Formula	Symmetry	Theory	Result
Ca<sub>5</sub>MgTe<sub>6</sub>	P31m, no. 157	DFT (PBEsol)	cell volume 448.4 Å³; number of atoms in the cell 12
TaPd	P4/nmm	MS-PBEl	cell volume 64.96 Å³; number of atoms in the cell 4
Co<sub>5</sub>AgCu	I4mm, no. 107	SevenNet-0 (machine-learned potential)	cell volume (14 atoms) 170.3 Å³
Rb<sub>4</sub>Mg<sub>4</sub>Bi<sub>3</sub>As	I4mm, no. 107	HSE06 hybrid DFT	cell volume (Z = 2) 826.1 Å³
rhombohedral Lu<sub>6</sub>UO<sub>12</sub>	-	PBEsol+U	cell volume (hexagonal axes) 751.5 Å³; number of atoms in the cell 57
KLaTe<sub>2</sub>	R-3m, no. 166	rSCAN	cell volume (hexagonal axes) 471.7 Å³; number of atoms in the cell 12
LaIrCoO6	P312	DFT (PBEsol)	cell volume (9 atoms) 112.5 Å³
TaPt<sub>2</sub>S<sub>4</sub>Se<sub>2</sub>	P-3m1, no. 164	PBE+D3(BJ)	cell volume (9 atoms) 171.9 Å³
CsPF<sub>4</sub>	C2, no. 5	DFT (PBEsol)	cell volume 249.8 Å³; number of formula units Z 2; volume per atom 20.82 Å³
SnSi<sub>4</sub>Ge<sub>5</sub>	Imm2, no. 44	MACE-MPA-0 (machine-learned potential)	cell volume 461.8 Å³; number of formula units Z 2; volume per atom 23.09 Å³
Ga3AlBSb5	R3m	DFT (PBEsol)	cell volume (hexagonal axes, 30 atoms) 794.4 Å³
NaNbO<sub>3</sub>	P4mm, no. 99	DFT (PBEsol)	cell volume (Z = 1) 61.79 Å³; volume per atom 12.36 Å³
Co<sub>3</sub>Ga<sub>7</sub>	Im-3m, no. 229	r2SCAN meta-GGA	cell volume 587.2 Å³; number of atoms in the cell 40; volume per atom 14.68 Å³
Sn6S3TeSe2	Cm	PET-MAD-S 1.6 (machine-learned potential)	cell volume 666.3 Å³; number of formula units Z 2
matlockite-type BaFBr	P4/nmm, no. 129	PET-OMAD-S (machine-learned potential)	cell volume (Z = 2) 147.9 Å³; volume per atom 24.65 Å³
W<sub>2</sub>SeO<sub>5</sub>	I4/mmm, no. 139	PET-OMAD-S (machine-learned potential)	cell volume (Z = 2) 251.2 Å³; volume per atom 15.70 Å³